With PBE+U, we obtain for Zn2CrFeO5 (space group P63/mmc) a unit cell volume (18 atoms) of 209.0 Å³.
With DFT-r2SCAN, we obtain for P2 Rb2 Sn1 (space group Ibam) a unit cell volume of 685.4 Å³ and a number of atoms in the cell of 20.
Calculations on As1 Ga1 with GFN1-xTB (tight binding) yield a unit cell volume (Z = 4) of 192.8 Å³.
Calculations on Ba2 I6 K1 Tl1 (space group R3) with DFT-PBEsol yield a unit-cell volume (hexagonal axes) of 1494 Å³, a number of formula units Z of 3 and a volume per atom of 49.79 Å³.
Calculations on Ba3LaTi4O12 (space group P63/mmc) with DFT-r2SCAN yield a unit cell volume of 517.2 Å³ and a number of atoms in the cell of 40.
Calculations on Na2AgFeCl6 (space group P21/c) with r2SCAN+U+rVV10 yield a volume of the conventional unit cell (Z = 2) of 433.2 Å³.
Calculations on As1 Ga1 In2 N2 (space group P3m1) with vdW-DF-C09 yield a unit cell volume of 108.6 Å³ and a number of atoms in the cell of 6.
Calculations on As3 Cr3 Dy3 Zr7 (space group P-62m) with DFT-PBE yield a unit cell volume (Z = 1) of 341.4 Å³.
Calculations on Ge2 Ru3 Si2 Zr1 (space group Pm) with MACE-MPA-0 (machine-learned potential) yield a volume of the unit cell of 120.2 Å³ and a number of formula units Z of 1.
Calculations on La2LiCuZn4 (space group Amm2) with PET-MAD-S 1.6 (machine-learned potential) yield a unit cell volume (Z = 2) of 310.2 Å³.
With MACE-MPA-0 (machine-learned potential), we obtain for Ge2 Ni2 U1 (space group I4/mmm) a cell volume V of 160.3 Å³ and a number of atoms in the cell of 10.
With PBEsol+D3, we obtain for Al1 O1 (space group I4/mmm) a unit cell volume (8 atoms) of 102.5 Å³ and a volume per atom of 12.82 Å³.
With PET-OMat-S (machine-learned potential), we obtain for Ni7 Pd1 (space group R-3m) a cell volume V (hexagonal axes, 24 atoms) of 275.0 Å³ and a volume per atom of 11.46 Å³.
Calculations on Nb1 Se8 Ta1 W2 (space group P-6m2) with rev-vdW-DF2 yield a volume of the unit cell of 256.3 Å³ and a number of formula units Z of 1.
With PBE+D3(BJ), we obtain for S3 Se1 Sn1 Ti1 (space group P3m1) a conventional cell volume (6 atoms) of 126.6 Å³.
Calculations on As1 P2 S3 Y6 (space group C2/m) with DFT-r2SCAN yield a conventional cell volume of 536.6 Å³ and a number of formula units Z of 2.
With DFT-PBEsol, we obtain for S1 Se2 Sn4 Te1 (space group Pmmm) a volume of the unit cell of 213.8 Å³ and a number of formula units Z of 1.
Calculations on Li2 O13 Si6 (space group C2) with r2SCAN+rVV10 yield a cell volume V of 1082 Å³ and a number of formula units Z of 4.
With DFT (LDA), we obtain for Cu2NCl (space group C2) a unit cell volume of 108.0 Å³ and a number of atoms in the cell of 8.
With r2SCAN+D3(BJ), we obtain for Ge1 S8 Sn3 (space group P2/m) a unit cell volume of 266.0 Å³, a number of atoms in the cell of 12 and a volume per atom of 22.17 Å³.
Calculations on Ba1 Sr4 Te5 (space group I4/mmm) with r2SCAN+rVV10 yield a unit-cell volume (20 atoms) of 767.4 Å³ and a volume per atom of 38.37 Å³.
Calculations on KNaBr3 (space group R-3c) with DFT-PBE yield a cell volume V (hexagonal axes) of 1006 Å³ and a number of atoms in the cell of 30.
Calculations on Ni1 Pt1 V6 (space group Pm-3) with MS1 yield a volume of the conventional unit cell (8 atoms) of 104.7 Å³ and a volume per atom of 13.08 Å³.
Calculations on Cu1 Rh1 S2 (space group P-3m1) with DFT-HSE06 yield a unit cell volume of 60.77 Å³ and a number of atoms in the cell of 4.
With DFT-r2SCAN, we obtain for Cu1 Ga2 Sr1 (space group Cmcm) a volume of the unit cell of 334.1 Å³ and a number of atoms in the cell of 16.
Calculations on Pt6 Sc1 Zn1 (space group P4/mmm) with HSEsol yield a unit-cell volume (8 atoms) of 118.4 Å³.
With SevenNet-l3i5 (machine-learned potential), we obtain for Co2 Sc3 Zr2 (space group C2/m) a unit-cell volume (Z = 2) of 275.7 Å³.
With DFT-PBEsol, we obtain for C3 Lu2 Mo2 (space group C2/m) a unit cell volume (Z = 2) of 192.0 Å³.
With PBE+D3(BJ), we obtain for Cl5 La2 Na2 Sb1 (space group I4/mmm) a cell volume V of 665.0 Å³, a number of formula units Z of 2 and a volume per atom of 33.25 Å³.
With DFT (LDA), we obtain for Ag2 Al2 S1 Se3 (space group C2) a conventional cell volume (16 atoms) of 360.1 Å³.
Calculations on Ca2 In2 Zn1 (space group C2/m) with SevenNet-l3i5 (machine-learned potential) yield a cell volume of 545.1 Å³ and a number of atoms in the cell of 20.
Calculations on N1 Nb1 (space group Fm-3m) with DFT-PBE yield a unit cell volume (8 atoms) of 86.26 Å³.